Simulation summary

Calculations on La2Mn3Ni4Ga3 [P6/mmm, #191] with r2SCAN yield a unit-cell volume (Z = 1) of 199.9 Å³.
Calculations on NaLi5Sb2 [P3m1] with LDA yield a unit cell volume of 160.2 Å³, a number of atoms in the cell of 8 and a volume per atom of 20.02 Å³.
Calculations on Ga3BP3Sb [Amm2, #38] with PET-MAD-S 1.6 (machine-learned potential) yield a cell volume of 314.4 Å³ and a number of formula units Z of 2.
With SevenNet-0 (machine-learned potential), we obtain for Y3AlN4 [R-3m, #166] a unit cell volume (hexagonal axes) of 316.4 Å³ and a number of formula units Z of 3.